formula & theory & remark & result \\
\hline
SiO2-Al2O3-La2O3-B2O3 glass (14.9 mol% Al2O3, 11.7 mol% La2O3 and 3.2 mol% B2O3, balance SiO2) & r2SCAN+rVV10 & a learned potential made the glass & specific heat capacity in the harmonic approximation at 500 K 0.746 J/(g K); specific heat capacity in the harmonic approximation at 600 K 0.789 J/(g K) \\
Ge50S39Si11 glass & r2SCAN+rVV10 & a learned potential made the glass & specific heat capacity in the harmonic approximation at 100 K 0.256 J/(g K); specific heat capacity in the harmonic approximation at 150 K 0.334 J/(g K); specific heat capacity in the harmonic approximation at 200 K 0.381 J/(g K); specific heat capacity in the harmonic approximation at 250 K 0.410 J/(g K); specific heat capacity in the harmonic approximation at 300 K 0.428 J/(g K); specific heat capacity in the harmonic approximation at 400 K 0.449 J/(g K) \\
Sn0.71Ga0.21In0.08O1.855 glass & r2SCAN+rVV10 & a learned potential made the glass & specific heat capacity in the harmonic approximation at 500 K 0.460 J/(g K); specific heat capacity in the harmonic approximation at 600 K 0.475 J/(g K) \\
amorphous Si39Ge26Te35 & r2SCAN+rVV10 & a learned potential made the glass & specific heat capacity in the harmonic approximation at 500 K 0.322 J/(g K); specific heat capacity in the harmonic approximation at 600 K 0.326 J/(g K) \\
amorphous Nb78La22 oxide & r2SCAN+rVV10 & a learned potential made the glass & specific heat capacity in the harmonic approximation at 100 K 0.191 J/(g K); specific heat capacity in the harmonic approximation at 150 K 0.283 J/(g K); specific heat capacity in the harmonic approximation at 200 K 0.352 J/(g K); specific heat capacity in the harmonic approximation at 250 K 0.404 J/(g K); specific heat capacity in the harmonic approximation at 300 K 0.442 J/(g K); specific heat capacity in the harmonic approximation at 400 K 0.491 J/(g K) \\
HfO2-Y2O3-La2O3-Al2O3 glass (25.9 mol% Y2O3, 10.5 mol% La2O3 and 3.5 mol% Al2O3, balance HfO2) & r2SCAN+rVV10 & a learned potential made the glass & specific heat capacity in the harmonic approximation at 100 K 0.147 J/(g K); specific heat capacity in the harmonic approximation at 150 K 0.216 J/(g K); specific heat capacity in the harmonic approximation at 200 K 0.269 J/(g K); specific heat capacity in the harmonic approximation at 250 K 0.307 J/(g K); specific heat capacity in the harmonic approximation at 300 K 0.334 J/(g K); specific heat capacity in the harmonic approximation at 400 K 0.367 J/(g K) \\
amorphous Ge5Se63Te32 & r2SCAN+rVV10 & a learned potential made the glass & specific heat capacity in the harmonic approximation at 100 K 0.203 J/(g K); specific heat capacity in the harmonic approximation at 150 K 0.231 J/(g K); specific heat capacity in the harmonic approximation at 200 K 0.244 J/(g K); specific heat capacity in the harmonic approximation at 250 K 0.251 J/(g K); specific heat capacity in the harmonic approximation at 300 K 0.255 J/(g K); specific heat capacity in the harmonic approximation at 400 K 0.259 J/(g K) \\
Sb53Se33Ge14 glass & r2SCAN+rVV10 & a learned potential made the glass & specific heat capacity in the harmonic approximation at 500 K 0.244 J/(g K); specific heat capacity in the harmonic approximation at 600 K 0.245 J/(g K) \\
amorphous Hf49Ta23Mg17Al11 oxide & r2SCAN+rVV10 & a learned potential made the glass & specific heat capacity in the harmonic approximation at 100 K 0.129 J/(g K); specific heat capacity in the harmonic approximation at 150 K 0.196 J/(g K); specific heat capacity in the harmonic approximation at 200 K 0.250 J/(g K); specific heat capacity in the harmonic approximation at 250 K 0.291 J/(g K); specific heat capacity in the harmonic approximation at 300 K 0.321 J/(g K); specific heat capacity in the harmonic approximation at 400 K 0.361 J/(g K) \\
Se58Ge31Ga11 glass & r2SCAN+rVV10 & a learned potential made the glass & specific heat capacity in the harmonic approximation at 100 K 0.226 J/(g K); specific heat capacity in the harmonic approximation at 150 K 0.271 J/(g K); specific heat capacity in the harmonic approximation at 200 K 0.293 J/(g K); specific heat capacity in the harmonic approximation at 250 K 0.305 J/(g K); specific heat capacity in the harmonic approximation at 300 K 0.311 J/(g K); specific heat capacity in the harmonic approximation at 400 K 0.319 J/(g K) \\
Sn0.7Zn0.3O1.7 glass & r2SCAN+rVV10 & a learned potential made the glass & specific heat capacity in the harmonic approximation at 100 K 0.171 J/(g K); specific heat capacity in the harmonic approximation at 150 K 0.252 J/(g K); specific heat capacity in the harmonic approximation at 200 K 0.315 J/(g K); specific heat capacity in the harmonic approximation at 250 K 0.362 J/(g K); specific heat capacity in the harmonic approximation at 300 K 0.396 J/(g K); specific heat capacity in the harmonic approximation at 400 K 0.440 J/(g K) \\
amorphous In73Ga27 oxide & r2SCAN+rVV10 & a learned potential made the glass & specific heat capacity in the harmonic approximation at 500 K 0.446 J/(g K); specific heat capacity in the harmonic approximation at 600 K 0.459 J/(g K) \\
HfO2-Al2O3-SiO2 glass (25.6 mol% SiO2 and 16.3 mol% Al2O3, balance HfO2) & r2SCAN+rVV10 & a learned potential made the glass & specific heat capacity in the harmonic approximation at 100 K 0.141 J/(g K); specific heat capacity in the harmonic approximation at 150 K 0.218 J/(g K); specific heat capacity in the harmonic approximation at 200 K 0.281 J/(g K); specific heat capacity in the harmonic approximation at 250 K 0.332 J/(g K); specific heat capacity in the harmonic approximation at 300 K 0.371 J/(g K); specific heat capacity in the harmonic approximation at 400 K 0.425 J/(g K) \\
HfO2-doped Al2O3 glass (21.4 mol% HfO2) & r2SCAN+rVV10 & a learned potential made the glass & specific heat capacity in the harmonic approximation at 100 K 0.178 J/(g K); specific heat capacity in the harmonic approximation at 150 K 0.309 J/(g K); specific heat capacity in the harmonic approximation at 200 K 0.425 J/(g K); specific heat capacity in the harmonic approximation at 250 K 0.521 J/(g K); specific heat capacity in the harmonic approximation at 300 K 0.597 J/(g K); specific heat capacity in the harmonic approximation at 400 K 0.701 J/(g K) \\
amorphous Ta37Hf36Sc27 oxide & r2SCAN+rVV10 & a learned potential made the glass & specific heat capacity in the harmonic approximation at 500 K 0.383 J/(g K); specific heat capacity in the harmonic approximation at 600 K 0.396 J/(g K) \\
La0.62Hf0.38O1.45N0.16 glass & r2SCAN+rVV10 & a learned potential made the glass & specific heat capacity in the harmonic approximation at 100 K 0.147 J/(g K); specific heat capacity in the harmonic approximation at 150 K 0.206 J/(g K); specific heat capacity in the harmonic approximation at 200 K 0.248 J/(g K); specific heat capacity in the harmonic approximation at 250 K 0.277 J/(g K); specific heat capacity in the harmonic approximation at 300 K 0.298 J/(g K); specific heat capacity in the harmonic approximation at 400 K 0.322 J/(g K) \\
SiO1.22N0.52 glass & r2SCAN+rVV10 & a learned potential made the glass; the cells have voids & specific heat capacity in the harmonic approximation at 500 K 0.965 J/(g K); specific heat capacity in the harmonic approximation at 600 K 1.03 J/(g K) \\
Si0.72Ca0.17Y0.11O1.29N0.32 glass & r2SCAN+rVV10 & a learned potential made the glass & specific heat capacity in the harmonic approximation at 100 K 0.239 J/(g K); specific heat capacity in the harmonic approximation at 150 K 0.377 J/(g K); specific heat capacity in the harmonic approximation at 200 K 0.491 J/(g K); specific heat capacity in the harmonic approximation at 250 K 0.585 J/(g K); specific heat capacity in the harmonic approximation at 300 K 0.662 J/(g K); specific heat capacity in the harmonic approximation at 400 K 0.776 J/(g K) \\
amorphous Nb61Si26Zr13 oxide & r2SCAN+rVV10 & a learned potential made the glass; the cells have voids & specific heat capacity in the harmonic approximation at 100 K 0.209 J/(g K); specific heat capacity in the harmonic approximation at 150 K 0.316 J/(g K); specific heat capacity in the harmonic approximation at 200 K 0.400 J/(g K); specific heat capacity in the harmonic approximation at 250 K 0.466 J/(g K); specific heat capacity in the harmonic approximation at 300 K 0.516 J/(g K); specific heat capacity in the harmonic approximation at 400 K 0.585 J/(g K) \\
B–H glass (60 at.% B and 40 at.% H, density 1.435 g/cm³) & r2SCAN+rVV10 & a learned potential made the glass & specific heat capacity in the harmonic approximation at 100 K 0.229 J/(g K); specific heat capacity in the harmonic approximation at 150 K 0.451 J/(g K); specific heat capacity in the harmonic approximation at 200 K 0.748 J/(g K); specific heat capacity in the harmonic approximation at 250 K 1.07 J/(g K); specific heat capacity in the harmonic approximation at 300 K 1.38 J/(g K); specific heat capacity in the harmonic approximation at 400 K 1.87 J/(g K) \\
HfO2-Sc2O3-ZrO2-Al2O3 glass (28.9 mol% ZrO2, 16.4 mol% Sc2O3 and 9.4 mol% Al2O3, balance HfO2) & r2SCAN+rVV10 & a learned potential made the glass & specific heat capacity in the harmonic approximation at 500 K 0.476 J/(g K); specific heat capacity in the harmonic approximation at 600 K 0.492 J/(g K) \\
La2O3-HfO2-ZrO2 glass (39.7 mol% HfO2 and 7.6 mol% ZrO2, balance La2O3) & r2SCAN+rVV10 & a learned potential made the glass & specific heat capacity in the harmonic approximation at 100 K 0.155 J/(g K); specific heat capacity in the harmonic approximation at 150 K 0.220 J/(g K); specific heat capacity in the harmonic approximation at 200 K 0.264 J/(g K); specific heat capacity in the harmonic approximation at 250 K 0.295 J/(g K); specific heat capacity in the harmonic approximation at 300 K 0.316 J/(g K); specific heat capacity in the harmonic approximation at 400 K 0.341 J/(g K) \\
Se49Si45As6 glass & r2SCAN+rVV10 & a learned potential made the glass & specific heat capacity in the harmonic approximation at 500 K 0.424 J/(g K); specific heat capacity in the harmonic approximation at 600 K 0.431 J/(g K) \\
In2O3-Ga2O3-MgO glass (30.5 mol% MgO and 20.3 mol% Ga2O3, balance In2O3) & r2SCAN+rVV10 & a learned potential made the glass & specific heat capacity in the harmonic approximation at 500 K 0.493 J/(g K); specific heat capacity in the harmonic approximation at 600 K 0.508 J/(g K) \\